Simulation summary

* cubic FeZn₃ (Pm3̄m): r2SCAN distance between the nearest iron and zinc atoms 2.64 Å
* monoclinic Ti₆C₃ON₂ (C2/m): r2SCAN distance between the nearest titanium and carbon atoms 2.08 Å, distance between the nearest titanium and nitrogen atoms 2.14 Å, distance between the nearest titanium and oxygen atoms 2.21 Å
* hexagonal La₂RhGe₃ (P6/mmm): r2SCAN distance between the nearest rhodium and germanium atoms 2.44 Å, distance between the nearest lanthanum and germanium atoms 3.27 Å
* monoclinic Fr₂Na₃I₅ (C2/m): r2SCAN+rVV10 distance between the nearest sodium and iodine atoms 3.08 Å, distance between the nearest francium and iodine atoms 3.83 Å